{"formula": "B2 MnNi(110) surface", "case": "16.3 Å film", "xc": "DFT-PBEsol", "surface energy [J/m²]": 2.04}